Simulation summary

B1 C1 Ni1 Y1 (P4/nmm, tetragonal) by r²SCAN => unit cell volume (8 atoms) 96.32 Å³
Pr2Cu9Mn3P7 (Pm) by GGA-PBE => cell volume 306.8 Å³, number of atoms in the cell 21, volume per atom 14.61 Å³
O5 P1 Ta1 (P4/nmm, tetragonal) by SevenNet-l3i5+D3(BJ) (machine-learned potential) => unit-cell volume 168.5 Å³, number of atoms in the cell 14
Au1 Mg6 Rh5 (Cmmm, orthorhombic) by r²SCAN => unit cell volume 361.4 Å³, number of atoms in the cell 24
Ba1 Nb8 O14 (Pbam, orthorhombic) by HSE => volume of the conventional unit cell 567.6 Å³, number of formula units Z 2
C3 Eu1 N6 Na4 (Im-3m, cubic) by r²SCAN => conventional cell volume (28 atoms) 399.8 Å³
ordered Ga0.75Al0.25P (P3m1, trigonal) by GGA-PBEsol => unit cell volume (16 atoms) 322.9 Å³, volume per atom 20.18 Å³
Ru3 V2 (I4/mmm, tetragonal) by r²SCAN => cell volume V (10 atoms) 136.2 Å³, volume per atom 13.62 Å³
YAgS2 (C2/m) by HSE => volume of the unit cell 376.9 Å³, number of formula units Z 4
H1 O1 Sc1 (P21/c, monoclinic) by HSE => unit cell volume (Z = 4) 133.0 Å³, volume per atom 11.08 Å³
YLuBi2 (P4/mmm) by PET-OMat-S (machine-learned potential) => unit cell volume 124.6 Å³, number of atoms in the cell 4
Ag6 N2 O6 S1 Se1 (R3, rhombohedral) by HSE => conventional cell volume (hexagonal axes) 737.0 Å³, number of formula units Z 3, volume per atom 15.35 Å³
ordered In0.75Al0.25Sb (I-42m, tetragonal) by r2SCAN+D3(BJ)-ATM => volume of the conventional unit cell (16 atoms) 531.2 Å³
ordered CoGe0.25Si0.75 (R3, rhombohedral) by GFN1-xTB (tight binding) => volume of the unit cell (hexagonal axes) 278.2 Å³, number of atoms in the cell 24
Cd1 S1 Te4 Zn4 (Imm2, orthorhombic) by PET-MAD-S 1.6 (machine-learned potential) => volume of the unit cell 555.5 Å³, number of formula units Z 2
Pb1 Pd1 (Cmcm, orthorhombic) by LAK => cell volume V (Z = 4) 194.4 Å³